Q: What does r2SCAN+U give for FeCaBa2O6 in No. 225?
A: The occupation n_5p per Ba atom is 5.9, the mean energy of the filled barium 5p states measured from the Fermi level is -10.57 eV, the occupation n_3d per Fe atom is 5.6, the mean energy of the filled iron 3d states measured from the Fermi level is -5.22 eV, the occupation n_2p per O atom is 5.1 and the mean energy of the filled oxygen 2p states measured from the Fermi level is -1.90 eV.

Task: estimate the r²SCAN result for Pd6S in No. 163.
Answer: occupation n_4d per Pd atom 9.3, mean energy of the filled palladium 4d states measured from the Fermi level -2.61 eV, occupation n_3p per S atom 4.0 and mean energy of the filled sulfur 3p states measured from the Fermi level -6.79 eV

Q: What does r²SCAN give for Ag2RhLa2 in No. 12?
A: The occupation n_4d per Ag atom is 9.7 and the mean energy of the filled silver 4d states measured from the Fermi level is -5.06 eV.

Q: What does r2SCAN+rVV10 give for Bi2MgCa2 in No. 14?
A: The occupation n_6s per Bi atom is 1.8, the mean energy of the filled bismuth 6s states measured from the valence band edge is -10.57 eV, the occupation n_6p per Bi atom is 4.9 and the mean energy of the filled bismuth 6p states measured from the valence band edge is -1.96 eV.

Q: What does r²SCAN give for RhNb2Si2 in No. 12?
A: The occupation n_4d per Nb atom is 4.3, the mean energy of the filled niobium 4d states measured from the Fermi level is -2.57 eV, the occupation n_4d per Rh atom is 8.4, the mean energy of the filled rhodium 4d states measured from the Fermi level is -3.62 eV, the occupation n_3p per Si atom is 2.8 and the mean energy of the filled silicon 3p states measured from the Fermi level is -4.20 eV.

Q: What does r²SCAN give for RuPaB4 in No. 65?
A: The occupation n_6d per Pa atom is 2.8, the mean energy of the filled protactinium 6d states measured from the Fermi level is -4.78 eV, the occupation n_5f per Pa atom is 1.7, the mean energy of the filled protactinium 5f states measured from the Fermi level is -1.95 eV, the occupation n_4d per Ru atom is 6.9 and the mean energy of the filled ruthenium 4d states measured from the Fermi level is -3.60 eV.

Task: estimate the r²SCAN result for InRhBa in No. 62.
Answer: occupation n_5p per Ba atom 5.9, mean energy of the filled barium 5p states measured from the Fermi level -13.57 eV, occupation n_4d per Rh atom 8.7, mean energy of the filled rhodium 4d states measured from the Fermi level -1.72 eV, occupation n_5s per In atom 1.4 and mean energy of the filled indium 5s states measured from the Fermi level -5.52 eV

Task: estimate the r²SCAN result for Pt9Sc2Sb in No. 123.
Answer: occupation n_3d per Sc atom 1.8, mean energy of the filled scandium 3d states measured from the Fermi level -3.28 eV, occupation n_5d per Pt atom 9.0, mean energy of the filled platinum 5d states measured from the Fermi level -3.48 eV, occupation n_5s per Sb atom 1.7 and mean energy of the filled antimony 5s states measured from the Fermi level -10.32 eV

Task: estimate the r²SCAN result for MgLa3N3 in No. 123.
Answer: occupation n_5d per La atom 1.6, mean energy of the filled lanthanum 5d states measured from the Fermi level -2.23 eV, occupation n_4f per La atom 0.2, mean energy of the filled lanthanum 4f states measured from the Fermi level -1.97 eV, occupation n_2p per N atom 4.1 and mean energy of the filled nitrogen 2p states measured from the Fermi level -2.34 eV

Q: What does r²SCAN give for Zn3Pd in No. 59?
A: The occupation n_4d per Pd atom is 9.6, the mean energy of the filled palladium 4d states measured from the Fermi level is -3.54 eV, the occupation n_3d per Zn atom is 10 and the mean energy of the filled zinc 3d states measured from the Fermi level is -7.74 eV.

Q: What does r²SCAN give for Pd4Ba3Ge2 in No. 12?
A: The occupation n_5p per Ba atom is 6.0, the mean energy of the filled barium 5p states measured from the Fermi level is -13.95 eV, the occupation n_4d per Pd atom is 9.5, the mean energy of the filled palladium 4d states measured from the Fermi level is -3.00 eV, the occupation n_4s per Ge atom is 1.6 and the mean energy of the filled germanium 4s states measured from the Fermi level is -8.51 eV.

Task: estimate the r²SCAN result for Nd2(HPO3)3·H2O in P21/c.
Answer: occupation n_2p per O atom 5.0 and mean energy of the filled oxygen 2p states measured from the valence band edge -2.33 eV

Task: estimate the r²SCAN result for RuSrSi3 in No. 107.
Answer: occupation n_4d per Ru atom 7.7, mean energy of the filled ruthenium 4d states measured from the Fermi level -2.48 eV, occupation n_3p per Si atom 2.8 and mean energy of the filled silicon 3p states measured from the Fermi level -3.36 eV

Q: What does r²SCAN give for Pd2Gd2O5 in No. 84?
A: The occupation n_5d per Gd atom is 1.2, the mean energy of the filled gadolinium 5d states measured from the valence band edge is -3.69 eV, the occupation n_4f per Gd atom is 7.1, the mean energy of the filled gadolinium 4f states measured from the valence band edge is -3.46 eV, the occupation n_4d per Pd atom is 8.6 and the mean energy of the filled palladium 4d states measured from the valence band edge is -2.38 eV.

Task: estimate the r2SCAN+rVV10 result for C24H18CuN8O2 in No. 2.
Answer: occupation n_3d per Cu atom 9.3, mean energy of the filled copper 3d states measured from the valence band edge -2.33 eV, occupation n_2p per C atom 2.7, mean energy of the filled carbon 2p states measured from the valence band edge -5.50 eV, occupation n_2p per O atom 4.5 and mean energy of the filled oxygen 2p states measured from the valence band edge -4.19 eV

Q: What does r2SCAN+U give for KSrFeCmO6 in F-43m?
A: The occupation n_3p per K atom is 6.0, the mean energy of the filled potassium 3p states measured from the Fermi level is -11.31 eV, the occupation n_3d per Fe atom is 5.6, the mean energy of the filled iron 3d states measured from the Fermi level is -5.77 eV, the occupation number n_6d per Cm atom is 1.6 and the occupied Cm 6d band center relative to the Fermi level is -3.11 eV.

Q: What does r²SCAN give for SrPd2Ge2 in P4/nmm?
A: The occupation n_4d per Pd atom is 9.3, the mean energy of the filled palladium 4d states measured from the Fermi level is -3.52 eV, the occupation n_4s per Ge atom is 1.5, the mean energy of the filled germanium 4s states measured from the Fermi level is -8.64 eV, the occupation n_4p per Ge atom is 3.0 and the mean energy of the filled germanium 4p states measured from the Fermi level is -3.00 eV.

Task: estimate the r2SCAN+U+rVV10 result for FeSbP2O8 in No. 11.
Answer: occupation n_3d per Fe atom 5.6, mean energy of the filled iron 3d states measured from the valence band edge -6.31 eV, occupation n_5s per Sb atom 1.7, mean energy of the filled antimony 5s states measured from the valence band edge -5.61 eV, occupation n_5p per Sb atom 1.4 and mean energy of the filled antimony 5p states measured from the valence band edge -4.33 eV

Task: estimate the r²SCAN result for Sc2Pd2Zn in Immm.
Answer: occupation n_3d per Sc atom 1.8, mean energy of the filled scandium 3d states measured from the Fermi level -2.15 eV, occupation n_4d per Pd atom 9.3, mean energy of the filled palladium 4d states measured from the Fermi level -3.81 eV, occupation n_3d per Zn atom 10 and mean energy of the filled zinc 3d states measured from the Fermi level -7.35 eV

Task: estimate the r²SCAN result for Sc2Hf3N4 in P-3m1.
Answer: occupation n_3d per Sc atom 1.6, mean energy of the filled scandium 3d states measured from the Fermi level -3.84 eV, occupation n_5d per Hf atom 2.5, mean energy of the filled hafnium 5d states measured from the Fermi level -3.04 eV, occupation n_2p per N atom 4.2 and mean energy of the filled nitrogen 2p states measured from the Fermi level -4.84 eV

Task: estimate the r²SCAN result for NiZr4P in No. 124.
Answer: occupation n_4d per Zr atom 3.1, mean energy of the filled zirconium 4d states measured from the Fermi level -1.65 eV, occupation n_3d per Ni atom 8.8, mean energy of the filled nickel 3d states measured from the Fermi level -2.33 eV, occupation n_3p per P atom 3.6 and mean energy of the filled phosphorus 3p states measured from the Fermi level -4.22 eV

Task: estimate the r²SCAN result for ZnAuPt in No. 38.
Answer: occupation n_5d per Pt atom 9.3, mean energy of the filled platinum 5d states measured from the Fermi level -3.09 eV, occupation n_5d per Au atom 9.7, mean energy of the filled gold 5d states measured from the Fermi level -4.86 eV, occupation n_3d per Zn atom 10 and mean energy of the filled zinc 3d states measured from the Fermi level -7.52 eV

Task: estimate the r²SCAN result for HoK3Si3O9 in No. 31.
Answer: occupation n_2p per O atom 5.2 and mean energy of the filled oxygen 2p states measured from the valence band edge -2.01 eV

Task: estimate the r2SCAN+rVV10 result for PaTlCs2Br8 in No. 10.
Answer: occupation n_5f per Pa atom 1.6, mean energy of the filled protactinium 5f states measured from the valence band edge -2.48 eV, occupation n_4p per Br atom 5.3 and mean energy of the filled bromine 4p states measured from the valence band edge -2.27 eV